Calculated properties

crystal & symmetry & system & measured & functional & result \\
\hline
CsK2Bi & Fm-3m & - & - & PBEsol & lowest optical phonon at the zone centre (negative if imaginary) 41.08 cm⁻¹ \\
loellingite FeAs$_2$ & - & -3% uniaxial strain along [100] & - & PBEsol & lowest optical phonon at the zone centre (negative if imaginary) 134.5 cm⁻¹; mean lattice thermal conductivity at 300 K 40.92 W/(m K); mean lattice thermal conductivity at 300 K with a single isotope of each element 41.13 W/(m K) \\
2H-AlN & - & - & thermal conductivity 180 W/(m K) (wurtzite, ceramic), thermal conductivity 170 W/(m K) (packaging material), thermal conductivity 180 W/(m K) (ceramic, sintered) & PBEsol & lowest optical phonon at the zone centre (negative if imaginary) 233.4 cm⁻¹; mean lattice thermal conductivity at 300 K 311.0 W/(m K); lattice thermal conductivity across the c axis at 300 K 320.5 W/(m K); lattice thermal conductivity along the c axis at 300 K 292.0 W/(m K); mean lattice thermal conductivity at 300 K with a single isotope of each element 311.4 W/(m K) \\
GeSi$_5$ & I-4m2 & - & - & GFN1-xTB (tight binding) & lowest optical phonon at the zone centre (negative if imaginary) 96.30 cm⁻¹ \\